| Formula | Symmetry | Case | Method | Remark | Result |
|---|---|---|---|---|---|
| CaAgScS3 | #11 | calcium antisite on the scandium site (CaSc) | HSE06 | - | (0/-) charge transition level above the VBM 0.02 eV; (0/-) charge transition level below the CBM 1.54 eV |
| Te2SO7 | #31 | vanadium at the tellurium position | HSE06 | - | (+/0) charge transition level above the VBM 1.45 eV; (+/0) charge transition level below the CBM 3.50 eV; (0/-) charge transition level above the VBM 2.09 eV; (0/-) charge transition level below the CBM 2.86 eV |
| Ba2TiSnO6 | #225 | iron at the tin position (FeSn) | r2SCAN with HSE06 band edges | further charges may be stable | (-/2-) charge transition level above the VBM 3.02 eV; (-/2-) charge transition level below the CBM 1.47 eV |
| GaAl7N8 | #8 | erbium at the gallium position (ErGa) | r2SCAN with HSE06 band edges | 4f levels left out | (+/0) charge transition level above the VBM 0.41 eV; (+/0) charge transition level below the CBM 4.81 eV |